First-principles data

| Formula | Space group | Theory | Result |
|---|---|---|---|
| YMn3Al9 | C2/m | r²SCAN | G-modulus 71.2 GPa; Young's modulus E 170 GPa; Poisson's coefficient ν 0.19; calculated density 4.03 g/cm^3; inverse volume compressibility 92.4 GPa; universal anisotropic index 0.13 |
| Y2Pt4GaPb | P-3m1 | PBEsol | G-modulus 37 GPa; Young's modulus E 102 GPa |